Simulation summary

When silicon diselenide [Cmc21, orthorhombic] is calculated with r2SCAN+rVV10 shifted to the HSE06 gap, the calculated excess of the optical onset over the energy gap is 0.72 eV, the direct absorption onset at α = 10 μm⁻¹ is 3.61 eV, the α_dir(589 nm) is 0.00 per μm and the ideal solar cell efficiency for a 0.5 μm thick absorber with direct absorption only is 7.6 %.